Computed values

With hybrid DFT (HSE06), we obtain for a statistically disordered mixed crystal of Ge0.738Si0.262O2 [P42/mnm] a calculated band gap with SOC of 4.42 eV and a calculated bowing constant of the band gap of 1.77 eV.
Calculations on the MoSi2/Si(001) interface, with segregated Ir with r2SCAN with HSE06 band edges (remark: this method failed its lab check) yield an n-type Schottky barrier height of 0.63 eV and a p-type Schottky barrier height of 0.49 eV.
Calculations on tetragonal silver cadmium aluminum telluride AgCd2AlTe4 [I-42m] with r2SCAN+rVV10 yield an elastic tensor component C11 of 58.9 GPa, an elastic tensor component C12 of 39.1 GPa, an elastic tensor component C13 of 40.1 GPa, an elastic tensor component C33 of 56.4 GPa, an elastic tensor component C44 of 21.0 GPa and an elastic tensor component C66 of 20.9 GPa.
Calculations on the monoclinic magnesium tin fluoride MgSn2F6 (001) surface [P21/c] (Sn-terminated, with F beneath) with DFT (r2SCAN) yield an isotropic surface stress f (tensile positive) of 0.3 N/m.